Calculated properties

Within B3PW91, Li2BaSiO4 (I-42m) is found to have a calculated band-gap energy of 6.7 eV.
Within WC, Sc3ZrAu2 (P4/mmm) is found to have a calculated band-gap energy of 0.0 eV.
TlIn4Br3I2 (C2/m) was studied in r2SCAN meta-GGA, where its calculated band-gap energy equals 1.6 eV.
ZnNiSb2 (P-3m1) was studied in AM05, where its calculated band-gap energy equals 0.0 eV.
Y3BiO7 (Cmcm) was studied in HSE06 hybrid DFT, where its calculated band-gap energy equals 3.1 eV.
Within CAM-B3LYP, MgTl2SiSe4 (I-42m) (+1% biaxial strain in the (001) plane) is found to have a calculated band-gap energy of 3.5 eV.
Within HSE06 hybrid DFT, BiHgO3 (R3) is found to have a calculated band-gap energy of 1.6 eV.
Sr3Ga3TaSi2O14 (P321) was studied in GW (G0W0 from r2SCAN), where its calculated band-gap energy equals 6.7 eV.
Within r2SCAN meta-GGA, Ti5NbO12 (C2/m) is found to have a calculated band-gap energy of 0.0 eV.
Within r2SCAN meta-GGA, BaMg11Au (C2/m) is found to have a calculated band-gap energy of 0.0 eV.
In4GaBAs6 (C222) was studied in HSE06 hybrid DFT, where its calculated band-gap energy equals 0.4 eV.
La3AgSiS7 (P63) was studied in HSE06 hybrid DFT, where its calculated band-gap energy equals 2.8 eV.